Simulation summary

Crystal & Space group & Theory & Remark & Result \\
\hline
Cu$_2$MgZrO$_4$ & C2/m & r²SCAN & - & net magnetization 0.0 μB per atom \\
BiNiIn$_2$S$_6$ & P2$_1$/m & r2SCAN+rVV10 & - & average atomic basin volume of bismuth from Bader analysis 22.7 Å³; average atomic basin volume of nickel from Bader analysis 12.0 Å³; average atomic basin volume of indium from Bader analysis 15.1 Å³; average atomic basin volume of sulfur from Bader analysis 27.2 Å³ \\
K (100) [Im$\bar{3}$m] on top of SrSb$_2$O$_6$ (10$\bar{1}$2) [P$\bar{3}$1m] & - & r2SCAN+rVV10 with HSE06 band edges & this method failed a lab check: a barrier's change between two metals on one substrate & Φ$_{Bn}$ 0.00 eV; Φ$_{Bp}$ 4.85 eV \\
Y$_2$Mg$_4$C$_3$Se & P$\bar{3}$m1 & r²SCAN & - & calculated bandgap energy 0.1 eV \\
ordered In$_{0.25}$Ga$_{0.75}$P & R3m & PBEsol & - & volume 21 Å3/atom \\
CuZnP & R3m & r²SCAN & - & imaginary part of the interband dielectric function at 3 eV 20; imaginary part of the interband dielectric function at 5 eV 8.7 \\
Ba(OH)I·4H$_2$O & P$\bar{1}$ & r2SCAN+rVV10 and r2SCAN & - & phonon frequency ω of the mode with the highest Raman intensity 2965 1/cm; percent of the area under the Raman spectrum due to the strongest band 10; absolute Raman efficiency of the dominant peak 55 ×10⁻⁹ per cm per sr; Raman efficiency (total) 530 ×10⁻⁹ per cm per sr; orientationally averaged clamped-ion permittivity 2.69 \\
ZrIrAs & P$\bar{4}$3m & PBEsol & - & B$_0$ 144 GPa \\
MoSSe/WTeSe bilayer & - & HSE06 with r2SCAN's spin-orbit shift & - & calculated bandgap of the bottom layer 1.49 eV; calculated bandgap of the top layer 1.94 eV \\
La3Zn & Immm & r²SCAN & - & imaginary part of the interband dielectric function at 3 eV 8.6; imaginary part of the interband dielectric function at 5 eV 4.1 \\
ScZrCoGe$_2$ & C2/m & r²SCAN & - & bulk resistivity times mean free path along the axis where the product is largest 43.4 ×10⁻¹⁶ Ω m² \\
Zr2Cu2In & P42/mnm & r²SCAN & - & volume dependence of the magnetic moment, ∂ln m/∂ln V 1.67; bulk modulus B 122 GPa \\